DFT results

At the mTASK level, BiNa2H (space group I4mm, No. 107) shows a CBM effective mass of 0.49 m₀.

According to r2SCAN, Ti2NiSb2 (space group P63/mmc) has an absolute value of the nuclear quadrupole coupling constant of nickel of 12.6 MHz and a highest Ni NQR frequency of 6.30 MHz.